Computed values

formula & space group & method & volume-normalized absorption cross section of a small nanosphere in water (400–700 nm) [μm²/μm³] & volume-normalized absorption cross section of a small nanosphere in water (700–1350 nm) [μm²/μm³] \\
\hline
ZrIn2 & Pnma & r2SCAN meta-GGA & 12 & 5.4 \\
Pd6Sn2As & P-62m & r2SCAN meta-GGA & 18 & 4.3 \\
cubic Y$_{4}$AgGa$_{12}$ & Im-3m, no. 229 & r2SCAN meta-GGA & 11 & 3.1 \\
Sc3Ru2Sn & P4/mmm & r2SCAN meta-GGA & 13 & 4.0 \\
tetragonal Ba$_{2}$ZnGa$_{4}$Al$_{3}$ & P-4m2, no. 115 & r2SCAN meta-GGA & 11 & 5.8 \\
orthorhombic Y$_{2}$PdSe & Cmcm, no. 63 & r2SCAN meta-GGA & 24 & 11 \\
LaIrPH & P4/nmm & r2SCAN meta-GGA & 14 & 4.5 \\
MnRh3Al2 & P-3m1 & r2SCAN meta-GGA & 15 & 6.1 \\
rhombohedral Au$_{2}$SiBi & R-3m, no. 166 & r2SCAN meta-GGA & 8.1 & 2.3 \\
La4IrPd2 & C2/m & r2SCAN meta-GGA & 17 & 6.5 \\
tetragonal ZrCoBN & P4/nmm, no. 129 & r2SCAN meta-GGA & 14 & 7.4 \\
hexagonal Cu$_{3}$Au$_{3}$Ga & P6$_{3}$/m, no. 176 & r2SCAN meta-GGA & 24 & 1.9 \\
rhombohedral SrAgGa$_{2}$ & R-3m, no. 166 & r2SCAN meta-GGA & 21 & 8.1 \\
tetragonal MgPd$_{3}$B & P4/mbm, no. 127 & r2SCAN meta-GGA & 19 & 5.3 \\
La2Au4AlGe3 & P-4m2 & r2SCAN meta-GGA & 15 & 6.8 \\
Mg2HfZr9 & P4/mmm & r2SCAN meta-GGA & 15 & 4.0 \\